DFT results

At the DFT (r2SCAN) level, the Y-Zn-Ga-Al compound Y2Zn4Ga3Al (P-4m2) shows a CIELAB lightness L* of 80, a CIELAB a* of -1, a CIE b* of 1 and a CIELAB chroma C* of 2.
According to r²SCAN+D3(BJ), ZrTi2S2Se4 (P3m1) has a lowest zone-center optical phonon frequency (negative if imaginary) of 24.96 cm⁻¹.
At the HISS level, the Ni-Sn compound Ni3Sn4 (C2/m) shows a computed band gap of 0.00 eV. In experiments on it, the band gap is 0 eV (metallic, no gap).
At the r²SCAN+rVV10 level, the cesium strontium thulium bromide CsSrTmBr6 (P312) shows a distance between the nearest thulium and bromine atoms of 2.76 Å, a distance between the nearest strontium and bromine atoms of 3.03 Å and a distance between the nearest cesium and bromine atoms of 3.55 Å.